We ran GGA-PBEsol on Ni3Al4 in R-3m and found that its unit cell volume (hexagonal axes, 21 atoms) is 300.1 Å³ and its volume per atom is 14.29 Å³.
We ran r2SCAN-L on CaGe2Ir2 in I4/mmm and found that its unit cell volume is 188.8 Å³, its number of formula units Z is 2 and its volume per atom is 18.88 Å³.
When Ra2MnAs2 in Ibam is calculated with r2SCAN+rVV10, the unit-cell volume (20 atoms) is 651.4 Å³.
We ran r²SCAN on Hf2TiRh9 in P-3m1 and found that its unit cell volume is 176.0 Å³, its number of formula units Z is 1 and its volume per atom is 14.67 Å³.
We ran GGA-PBEsol on In2GaAl3P3As3 in Cm and found that its unit cell volume (24 atoms) is 556.2 Å³.
When Mg5Se2Te3 in I-4m2 is calculated with HISS, the volume of the unit cell (20 atoms) is 607.9 Å³ and the volume per atom is 30.40 Å³.
We ran GGA-PBE on NbRu2Co in P4/mmm and found that its cell volume (4 atoms) is 56.11 Å³ and its volume per atom is 14.03 Å³.
When Sn4SSeTe2 in R-3m is calculated with GGA-PBEsol, the unit cell volume (hexagonal axes) is 667.6 Å³, the number of atoms in the cell is 24 and the volume per atom is 27.82 Å³.